crystal, space group, method, "unit-cell volume (hexagonal axes, Z = 6) [Å³]"
ThOI, R-3m, r2SCAN+rVV10, 472.0